Computed values

## titanium mononitride [P63/mmc, no. 194]
r²SCAN results
volume of the unit cell (Z = 2): 39.47 Å³

## Pb3Bi24ThTe12Se12S4 [Cm, no. 8]
r2SCAN+rVV10 results
volume of the unit cell (Z = 2): 3564 Å³

## nickel(II) chloride [Fd-3m, no. 227]
GGA-PBE results
volume of the unit cell (Z = 16): 991.7 Å³

## Ba2ScVO6 [Cmc21, no. 36]
r2SCAN+rVV10 results
volume of the unit cell (Z = 4): 662.0 Å³

## LaAgO [P4/nmm]
GGA-PBEsol results
volume of the unit cell (6 atoms): 123.3 Å³

## MnFePdNi [Pmmm]
GGA-PBEsol results
volume of the unit cell: 48.69 Å³
number of formula units Z: 1
volume per atom: 12.17 Å³

## barium aluminum tantalate [Fm-3m, no. 225]
GGA-PBEsol results
volume of the unit cell (40 atoms): 505.2 Å³
volume per atom: 12.63 Å³

## CsAgO [I4/mmm, no. 139]
r²SCAN results
volume of the unit cell: 651.6 Å³
number of atoms in the cell: 24
volume per atom: 27.15 Å³

## Fe4Co [I4/m, no. 87]
GGA-PBE results
volume of the unit cell: 115.7 Å³
number of atoms in the cell: 10
volume per atom: 11.57 Å³

## Sc4CBi2 [I4/mmm]
r²SCAN results
volume of the unit cell (Z = 2): 306.8 Å³
volume per atom: 21.91 Å³

## MgPdGa [P-62m, no. 189]
r²SCAN results
volume of the unit cell (Z = 3): 145.7 Å³
volume per atom: 16.19 Å³

## Sc3CoAl3Ge2 [P-62m]
HSE results
volume of the unit cell: 150.7 Å³
number of formula units Z: 1
volume per atom: 16.75 Å³

## NiGaZn2 [P4/mmm, no. 123]
PET-OMAD-S (machine-learned potential) results
volume of the unit cell (4 atoms): 54.42 Å³
volume per atom: 13.61 Å³

## LuInB2O6 [R-3]
HSE results
volume of the unit cell (hexagonal axes): 328.9 Å³
number of formula units Z: 3

## Pt10AuAlAs2 [Pmmm, no. 47]
PET-MAD-S 1.6 (machine-learned potential) results
volume of the unit cell: 223.7 Å³
number of atoms in the cell: 14
volume per atom: 15.98 Å³

## CuGeO2 [P4/nmm, no. 129]
rev-vdW-DF2 results
volume of the unit cell: 107.4 Å³
number of atoms in the cell: 8

## Zn2Pb2AsP2Sb [P1, no. 1]
r²SCAN results
volume of the unit cell: 213.1 Å³
number of atoms in the cell: 8
volume per atom: 26.63 Å³

## Fe2Co2PtNi [P-3m1, no. 164]
MACE-MPA-0 (machine-learned potential) results
volume of the unit cell: 73.83 Å³
number of formula units Z: 1
volume per atom: 12.30 Å³

## BaCdO2 [R-3m, no. 166]
r2SCANh results
volume of the unit cell (hexagonal axes, Z = 3): 197.4 Å³

## rutile TaO2 [P42/mnm]
r²SCAN results
volume of the unit cell: 70.26 Å³
number of formula units Z: 2
volume per atom: 11.71 Å³

## ZrTiS4 [P-3m1, no. 164]
rev-vdW-DF2 results
volume of the unit cell: 124.2 Å³
number of atoms in the cell: 6

## zinc hydride [Cmce, no. 64]
rev-vdW-DF2 results
volume of the unit cell (Z = 4): 134.4 Å³
volume per atom: 11.20 Å³

## Ti4CdAg [Pmmn, no. 59]
HSE results
volume of the unit cell: 213.0 Å³
number of atoms in the cell: 12

## sodium lutetium fluoride [I41/a, no. 88]
GGA-PBE results
volume of the unit cell (Z = 4): 319.7 Å³